Calculated properties

- Y4Rh3Ge (space group Pmm2): r2SCAN principal EFG component Vzz at the Ge site -0.76 ×10²¹ V/m², ηQ(Ge) 0.18, Ge NQCC (absolute value) 3.61 MHz, highest ν_NQR(Ge) 0.600 MHz
- BiBrPo (space group P3m1, No. 156): r²SCAN+rVV10 stiffness matrix element C11 54.2 GPa, stiffness matrix element C12 16.1 GPa, stiffness matrix element C13 15.6 GPa, stiffness matrix element C33 31.4 GPa, stiffness matrix element C44 12.8 GPa, stiffness matrix element C14 -7.0 GPa
- As2Ba3Br3PSr3 (space group Cm, No. 8), under biaxial strain of +2.4% in the (010) plane: PBEsol volume per atom 35.2 Å³ per atom
- FO4SV (space group P-1, No. 2): r²SCAN+U stiffness matrix element C24 23.4 GPa, stiffness matrix element C25 10.9 GPa, stiffness matrix element C26 12.9 GPa, stiffness matrix element C34 -0.2 GPa, stiffness matrix element C35 -17.2 GPa, stiffness matrix element C36 8.8 GPa
- Co2NiRh (space group I4/mmm, No. 139): r2SCAN ħω_p 6.14 eV, Fermi velocity vF (rms) 4.98 ×10⁵ m/s, interconnect figure of merit ρλ 8.10 ×10⁻¹⁶ Ω m², smallest principal plasma frequency 5.93 eV, maximum plasma energy ħω_p 6.24 eV, electrical resistivity times electron mean free path (ρ·λ) for transport along the best axis 7.55 ×10⁻¹⁶ Ω m²
- AsCaFZn (space group P4/nmm, No. 129), holes: HSE06+SOC thermopower at room temperature for a doping level of 1e+18 cm⁻³ 566 uV/K, thermopower at room temperature for a doping level of 1e+19 cm⁻³ 372 uV/K, thermopower at room temperature for a doping level of 1e+20 cm⁻³ 211 uV/K, thermopower at room temperature for a doping level of 1e+21 cm⁻³ 64 uV/K
- Al5Sc2Zr (space group I4/mmm, No. 139): r2SCAN unscreened Drude plasma frequency ħω_p 3.58 eV, lowest bare plasma energy over all polarisations 2.69 eV, lowest plasmon frequency 15.50 eV, plasmonic FOM (−Re ε/Im ε) at 633 nm 0.00, solar absorptance of an opaque sample 43 %, visible transmittance T_vis at a film thickness of 10 nm 18 %
- AsIrTe4 (space group P2/m, No. 10): r²SCAN+rVV10 reflectance at 450 nm 63 %, reflectance at 550 nm 59 %, reflectance at 633 nm 57 %, reflectance at 650 nm 56 %
- C2Cs2EuO6 (space group R-3m, No. 166): r2SCAN energy above the hull (EAH) 12 meV atom⁻¹, atomisation energy per atom 5.36 eV/atom, crystallographic density Dx 4.68 g/cm3
- Cu2Fe3O24P6Ti (space group P1, No. 1): r²SCAN+U DOS at EF 0.12 per eV per atom
- downeyite (O2Se), uniaxial strain ∥ [100]: -1.2%: rev-vdW-DF2 energy at which optical absorption first reaches 10 per micrometre 3.756 eV, R at 589 nm 16.28 %, refractive index n (λ = 589 nm) 2.353, imaginary part of the refractive index at 589 nm 0.000, refractive index n (λ = 193 nm) 1.504, imaginary part of the refractive index at 193 nm 1.401 [experiment: unstrained O2Se (P42/mbc): refractive index 1.76 (at 589 nm)]
- CrF6Rb2Sn (space group C2/m, No. 12): r²SCAN+U energy separation to the next valence band of the same spin 1.15 eV